When Cd3 Pb1 S1 Se2 Te1 (space group Cm, #8) is calculated with PBEsol+D3(BJ), the unit cell volume is 442.7 Å³ and the number of atoms in the cell is 16.
When Bi1 O6 Pb2 Ta1 (space group Fm$\bar{3}$m, #225) is calculated with SevenNet-0 (machine-learned potential), the unit cell volume (40 atoms) is 641.2 Å³.
We ran HSE06 on Lu$_2$Ti$_2$O$_7$ (lutetium titanate) (space group C2/m, #12) and found that its unit-cell volume (Z = 2) is 312.8 Å³.
When Ca5Ga4Ge (space group P4/mmm) is calculated with r²SCAN+rVV10, the unit cell volume is 238.5 Å³ and the number of atoms in the cell is 10.
When MnTiO3 (space group R3c) is calculated with SevenNet-l3i5 (machine-learned potential), the volume of the unit cell (hexagonal axes) is 334.5 Å³ and the number of atoms in the cell is 30.
We ran LDA on KF (potassium fluoride) (space group Fm$\bar{3}$m, #225) and found that its unit cell volume (8 atoms) is 137.6 Å³.
When C4 Nb1 Ta4 V1 (space group C2/m, #12) is calculated with MS2, the cell volume is 244.5 Å³ and the number of atoms in the cell is 20.
When Cu4 Mg1 Ti1 (space group F$\bar{4}$3m, #216) is calculated with LDA, the unit-cell volume (24 atoms) is 308.3 Å³ and the volume per atom is 12.85 Å³.
When Cd1 Ga3 Sc2 (space group P3m1, #156) is calculated with r²SCAN, the unit-cell volume is 112.3 Å³ and the number of formula units Z is 1.
When K3NaTe2O6 (space group P-3) is calculated with r²SCAN+D3(BJ), the volume of the conventional unit cell is 212.7 Å³, the number of formula units Z is 1 and the volume per atom is 17.73 Å³.
We ran r²SCAN on Al1 C2 Ti1 (space group P4/mmm, #123) and found that its volume of the conventional unit cell (4 atoms) is 39.87 Å³ and its volume per atom is 9.968 Å³.
When Ge4Se3Te (space group Cmmm) is calculated with HSE12, the volume of the unit cell is 372.0 Å³ and the number of formula units Z is 2.